Calculated properties

According to r2SCAN meta-GGA, Sr(BF4)3 (P6_3/m, #176) has an energy above hull (E_hull) of 53 meV atom⁻¹, a crystal binding energy relative to isolated atoms of 5.02 eV/atom, a DOS at the Fermi level of 0.71 per eV per atom, an unrenormalized Sommerfeld coefficient γ0 of 26.7 mJ/(mol K²) and a mass per unit volume of 2.62 g/cm³.
At the r2SCAN meta-GGA level, Ca2Au8Sn (C2/m) shows an energy above hull (E_hull) of 45 meV atom⁻¹, a crystal binding energy relative to isolated atoms of 3.61 eV/atom, a DOS at the Fermi level of 0.32 per eV per atom, an unrenormalized Sommerfeld coefficient γ0 of 8.1 mJ/(mol K²), a mass per unit volume of 13.05 g/cm³ and an E_form (SOC) of -0.446 eV/atom.
At the r2SCAN meta-GGA level, TiV5W6 (Immm) shows an energy above hull (E_hull) of 44 meV atom⁻¹, a crystal binding energy relative to isolated atoms of 6.36 eV/atom, a DOS at the Fermi level of 0.95 per eV per atom, an unrenormalized Sommerfeld coefficient γ0 of 26.8 mJ/(mol K²), a mass per unit volume of 13.28 g/cm³ and an E_form (SOC) of -0.026 eV/atom.
At the r2SCAN meta-GGA level, La2MgRh4Sb3 (P-4m2, #115) shows an energy above hull (E_hull) of 4 meV atom⁻¹, a crystal binding energy relative to isolated atoms of 4.82 eV/atom, a DOS at the Fermi level of 0.54 per eV per atom, an unrenormalized Sommerfeld coefficient γ0 of 12.8 mJ/(mol K²), a mass per unit volume of 8.45 g/cm³ and an E_form (SOC) of -0.920 eV/atom.